Computed values

Crystal; Space group; Method; Result
tetragonal SrCaHf2O6; I-42m; PBEsol; "cell volume 261.1 Å³; number of formula units Z 2; volume per atom 13.06 Å³"
orthorhombic Li2SiSe3; Cmc21; r²SCAN+rVV10; cell volume (72 atoms) 1642 Å³
Hg4SnSe2Te3; R-3m; PET-OMat-S (machine-learned potential); cell volume (hexagonal axes, 30 atoms) 837.7 Å³
cubic Tl3SbSe3; P213; r²SCAN+rVV10; "cell volume (Z = 4) 843.9 Å³; volume per atom 30.14 Å³"
monoclinic CsKScBiTe4; P2/m; PET-MAD-S 1.6 (machine-learned potential); "cell volume 294.7 Å³; number of atoms in the cell 8; volume per atom 36.83 Å³"
BaNi2P8; I4/mmm; r2SCAN; cell volume (Z = 2) 426.1 Å³
tetragonal Ru2Ni4Al3Ge3; I4/mmm; PBEsol; "cell volume 297.5 Å³; number of formula units Z 2"
monoclinic OsBP5; Pc; r2SCAN; cell volume (14 atoms) 202.9 Å³
Ti2IrNiGe2; Pmn21; PBE; "cell volume 178.3 Å³; number of formula units Z 2"
delta-WN; P-6m2; AM05; "cell volume (2 atoms) 20.18 Å³; volume per atom 10.09 Å³"
tetragonal La6Mg2CoIr; I4/m; r2SCAN; "cell volume (20 atoms) 668.8 Å³; volume per atom 33.44 Å³"
orthorhombic Ga2Al2As3Sb; Fmm2; WC; "cell volume 786.7 Å³; number of formula units Z 4"